| Formula | Symmetry | Method | Result |
|---|---|---|---|
| Au3Ca2Si | Pmm2 | rMS-RPBEl | conventional cell volume (6 atoms) 134.2 Å³; volume per atom 22.36 Å³ |
| Al3P2As | Cm | DFT (LDA) | conventional cell volume 498.0 Å³; number of formula units Z 4; volume per atom 20.75 Å³ |
| Ni4Hf4Si7 | I4/mmm | DFT-r2SCAN | conventional cell volume 832.2 Å³; number of atoms in the cell 60; volume per atom 13.87 Å³ |
| CdGaAsS | Pca21 | r2SCAN+rVV10 | conventional cell volume 377.9 Å³; number of atoms in the cell 16 |